DFT results

Calculations on Li2Ag in P6/mmm with PET-OMat-S (machine-learned potential) yield a conventional cell volume (3 atoms) of 48.81 Å³.
Calculations on ZrSiC$_{2}$ in Pmn2$_{1}$, no. 31 with DFT (PBEsol) yield a conventional cell volume of 91.96 Å³ and a number of atoms in the cell of 8.
With PBE+D3, we obtain for RbBO2 in R-3c a conventional cell volume (hexagonal axes) of 1171 Å³ and a number of formula units Z of 18.
With OFR2, we obtain for BaAuInGe2 in I4mm a conventional cell volume of 239.5 Å³ and a number of formula units Z of 2.
Calculations on FeSi in P63/mmc with DFT (PBE) yield a conventional cell volume of 46.18 Å³ and a number of formula units Z of 2.
Calculations on simple cubic germanium in Pm$\bar{3}$m, no. 221 with vdW-DF yield a conventional cell volume (1 atom) of 22.37 Å³ and a volume per atom of 22.37 Å³.
With HSE06+D3, we obtain for Li$_{2}$C$_{2}$O$_{4}$ (lithium oxalate) in P2$_{1}$/c, no. 14 a conventional cell volume of 145.3 Å³ and a number of formula units Z of 2.
With DFT (r2SCAN), we obtain for Rh$_{3}$Se$_{8}$ in R$\bar{3}$, no. 148 a conventional cell volume (hexagonal axes, 33 atoms) of 654.4 Å³.
Calculations on CsCl-type nickel monoaluminide with PET-OMat-S (machine-learned potential) yield a conventional cell volume of 24.03 Å³ and a number of formula units Z of 1.
With rVV10, we obtain for TiSn$_{2}$S$_{4}$Se$_{2}$ in P$\bar{3}$m1, no. 164 a conventional cell volume (9 atoms) of 211.5 Å³.
Calculations on orthorhombic zirconium molybdate with DFT (r2SCAN) yield a conventional cell volume of 398.8 Å³ and a number of formula units Z of 2.
Calculations on Pb2ZnO2Cl2 in C2/m with r²SCAN+rVV10 yield a conventional cell volume (14 atoms) of 276.4 Å³.